First-principles data

Formula  Symmetry  Theory  Density [g/cm³]  Energy above competing phases [meV/atom]  Cohesive energy [eV/atom]  States at Fermi level [per eV per atom]
LaPd₃  #139  r²SCAN+rVV10  10.27  120  5.09  0.67